Computed values

We ran r²SCAN on Zr5Ge3 (space group P63/mcm) and found that its constant-pressure heat capacity at 300 K is 192.8 J/(mol K), its mass-specific heat capacity at 300 K is 0.286 J g⁻¹ K⁻¹ and its C_el is 2.4 J/(mol K).
We ran r²SCAN on YPd2In (space group P63/mmc, hexagonal) and found that its E_above_hull is 0.0 meV per atom, its crystal binding energy relative to isolated atoms is 4.56 eV atom⁻¹, its N(E_F) is 0.58 per eV per atom, its γ_band is 5.44 mJ/(mol K²) and its ρ is 8.56 g/cm^3.
We ran r²SCAN on Sr3Pd2In9 (space group Immm) and found that its E_above_hull is 46 meV per atom, its crystal binding energy relative to isolated atoms is 3.06 eV atom⁻¹, its N(E_F) is 0.35 per eV per atom, its γ_band is 11.5 mJ/(mol K²) and its ρ is 7.01 g/cm^3.
When Ag4Au8In (space group Pmm2, orthorhombic) is calculated with r²SCAN, the E_above_hull is 66 meV per atom, the crystal binding energy relative to isolated atoms is 3.21 eV atom⁻¹, the N(E_F) is 0.27 per eV per atom, the γ_band is 8.3 mJ/(mol K²), the ρ is 14.56 g/cm^3 and the spin-orbit-corrected formation energy per atom is -0.032 eV atom⁻¹.
We ran harmonic phonons (r2SCAN+U, with PBEsol+U's Born charges) on Li2CrO3 (space group C2/c, monoclinic) and found that its r2SCAN+U vibrational entropy S_vib at 298 K is 87.0 J/(mol K), its r2SCAN+U harmonic constant-volume heat capacity at 298 K is 106.8 J/(mol K), its lowest phonon frequency at cell-doubling wave vectors (r2SCAN+U, negative if imaginary) is 90 cm⁻¹, its upper limit over lower limit of the lowest-frequency gap in the r2SCAN+U phonon spectrum (set to 1 without a gap) is 1.09, its highest zone-centre mode frequency from r²SCAN+U, neglecting LO–TO splitting is 808 cm⁻¹ and its wavenumber of the largest imaginary mode at the r²SCAN+U level (written as negative, 0 if absent) is 0 cm⁻¹.
When LaIrP (space group I41md, tetragonal) is calculated with r²SCAN, the E_above_hull is 36 meV per atom, the crystal binding energy relative to isolated atoms is 6.14 eV atom⁻¹, the N(E_F) is 0.53 per eV per atom, the γ_band is 3.75 mJ/(mol K²), the ρ is 9.71 g/cm^3 and the spin-orbit-corrected formation energy per atom is -1.315 eV atom⁻¹.
We ran r²SCAN on VCr2B6 (space group P6/mmm, hexagonal) and found that its E_above_hull is 0.0 meV per atom, its crystal binding energy relative to isolated atoms is 5.91 eV atom⁻¹, its N(E_F) is 0.27 per eV per atom, its γ_band is 5.76 mJ/(mol K²) and its ρ is 5.20 g/cm^3.
When CaCu2Si2 (space group I4/mmm) is calculated with r²SCAN, the heat capacity C_v at 50 K is 24.0 J/(mol K), the heat capacity C_v at 100 K is 64.0 J/(mol K), the heat capacity C_v at 200 K is 101.0 J/(mol K), the heat capacity C_v at 298 K is 113.0 J/(mol K), the heat capacity C_v at 600 K is 121.5 J/(mol K) and the heat capacity C_v at 1000 K is 123.5 J/(mol K).